Computed values

* tetragonal Ca₁₂La₃SmO₁₄ (P4mm, #99): r²SCAN conventional cell volume (30 atoms) 471.3 Å³, volume per atom 15.71 Å³
* SnZn3Se4 (R3m): PET-OMat-S (machine-learned potential) conventional cell volume (hexagonal axes, Z = 3) 638.5 Å³
* orthorhombic RbPt₄Sb₂ (Cmcm, #63): r²SCAN+rVV10 conventional cell volume 634.8 Å³, number of atoms in the cell 28
* trigonal sodium fluoborate (NaBF₄) (P3₁21, #152): r²SCAN conventional cell volume 208.6 Å³, number of atoms in the cell 18, volume per atom 11.59 Å³
* monoclinic MgCd₂S₃ (Cm, #8): PBEsol (remark: doubtful: it relaxed to a cell whose proportions differ from the given one's by over 8%) conventional cell volume 287.9 Å³, number of formula units Z 2
* orthorhombic CsGdZnTe₃ (Cmcm, #63): RPBE conventional cell volume (Z = 4) 984.0 Å³
* Rb4KBi2 (R-3m): r²SCAN+rVV10 conventional cell volume (hexagonal axes, Z = 6) 1990 Å³, volume per atom 47.38 Å³
* orthorhombic Zr₂Ta₂CoIrSi₄ (C222, #21): PBEsol conventional cell volume (Z = 2) 317.9 Å³